Simulation summary

With DFT (r2SCAN), we obtain for WCr4Ir [F-43m] a distance to the convex hull of 259 meV/atom, a cohesive energy of 4.68 eV atom⁻¹, a DOS at E_F of 0.95 per eV per atom, a Sommerfeld constant without mass enhancement of 13.44 mJ/(mol K²), a density of 12.93 g/cm3 and a formation enthalpy with spin-orbit coupling of 0.157 eV atom⁻¹.

Calculations on the yttrium indium boride Y3InB [No. 221] with DFT (r2SCAN) yield a distance to the convex hull of 83 meV/atom, a cohesive energy of 4.59 eV atom⁻¹, a DOS at E_F of 0.96 per eV per atom, a Sommerfeld constant without mass enhancement of 11.35 mJ/(mol K²) and a density of 5.06 g/cm3.

With DFT (r2SCAN), we obtain for GdCoGa2 [Cmmm] a distance to the convex hull of 49 meV/atom, a cohesive energy of 4.11 eV atom⁻¹, a DOS at E_F of 0.56 per eV per atom, a Sommerfeld constant without mass enhancement of 5.28 mJ/(mol K²) and a density of 8.10 g/cm3.

Calculations on the yttrium iridium selenide Y3IrSe2 [No. 70] with DFT (r2SCAN) yield a distance to the convex hull of 20 meV/atom, a cohesive energy of 5.76 eV atom⁻¹, a DOS at E_F of 0.64 per eV per atom, a Sommerfeld constant without mass enhancement of 9.00 mJ/(mol K²), a density of 6.98 g/cm3 and a formation enthalpy with spin-orbit coupling of -1.659 eV atom⁻¹.